DFT results

Task: estimate the r2SCAN meta-GGA result for Ba2Pd6GeBi (C2/m, no. 12).
Answer: σ_abs/V for a small spherical nanoparticle in water at λ = 400–700 nm 20 μm²/μm³ and σ_abs/V for a small spherical nanoparticle in water at λ = 700–1350 nm 7.1 μm²/μm³

Q: What does r²SCAN+rVV10 give for GeAsSe (C2/m)?
A: The formation energy is -0.1 eV atom⁻¹.

Q: What does HSE06 hybrid DFT give for ordered Ti2CS0.5Se0.5 (P-6m2, no. 187)?
A: The average DOS within approximately ±0.4 eV of the Fermi level is 0.235 states/eV per atom.

Task: estimate the r²SCAN+U result for iron(III) oxyfluoride (P4_2/m, no. 84).
Answer: bulk modulus K 147 GPa